First-principles data

trigonal ZrTaNb (P3m1, #156) / MS1 / conventional cell volume (3 atoms): 57.64 Å³